HfTaZr2Nb4W4 [Pmm2] was studied in PBEsol, where its cell volume (Z = 1) equals 221.5 Å³.

F2O6P2Zr [P-3m1, #164] was studied in HSE06+D3, where its cell volume (11 atoms) equals 154.2 Å³.

vacancy-ordered double perovskite Cs2PbCl6 [Fm-3m] was studied in LDA, where its cell volume equals 1023 Å³ and its number of formula units Z equals 4.

Within PBEsol, Si4Ti6Zr [R-3m, #166] is found to have a cell volume (hexagonal axes) of 513.0 Å³ and a number of atoms in the cell of 33.

Within optB88-vdW, InAuNiSn [P3m1] is found to have a cell volume of 80.80 Å³ and a number of formula units Z of 1.

Within PBEsol, zinc(II) oxide [F-43m, #216] is found to have a cell volume of 94.11 Å³ and a number of formula units Z of 4.

CdPb4Se3Te2 [Cm, #8] was studied in GFN1-xTB (tight binding), where its cell volume (20 atoms) equals 552.3 Å³.

Within r²SCAN, rock-salt zirconium mononitride [Fm-3m, #225] is found to have a cell volume of 96.46 Å³ and a number of formula units Z of 4.